Sn3AsTe2 [P-3m1], spin-orbit: if heavy by Eliashberg theory (on r²SCAN's linear response, with PBEsol's spin-orbit correction) -> superconducting temperature by isotropic Eliashberg theory 4.1 K, superconducting temperature by anisotropic Eliashberg theory in r2SCAN, with any correction for spin-orbit coupling 4.2 K, electron-phonon coupling λ 0.87, logarithmic mean energy of the phonons that couple in r2SCAN, with any correction for spin-orbit coupling 8.2 meV, Sommerfeld coefficient γ in r2SCAN, with any correction for spin-orbit coupling 10.93 mJ/(mol K²), London penetration depth without defects in r2SCAN, with any correction for spin-orbit coupling 58 nm
ScNi2B2C [I4/mmm] by isotropic Eliashberg theory in PBEsol -> superconducting temperature by isotropic Eliashberg theory 12.8 K [lab value: superconducting temperature = 15 K (approximate; metastable phase quenched from high temperature)]
WMo2Tc [Fm-3m], spin-orbit: if heavy by Eliashberg theory (on r²SCAN's linear response, with PBEsol's spin-orbit correction) -> superconducting temperature by isotropic Eliashberg theory 18.9 K, superconducting temperature by anisotropic Eliashberg theory in r2SCAN, with any correction for spin-orbit coupling 20.0 K, electron-phonon coupling λ 1.28, logarithmic mean energy of the phonons that couple in r2SCAN, with any correction for spin-orbit coupling 18.1 meV, Sommerfeld coefficient γ in r2SCAN, with any correction for spin-orbit coupling 21.80 mJ/(mol K²), London penetration depth without defects in r2SCAN, with any correction for spin-orbit coupling 37 nm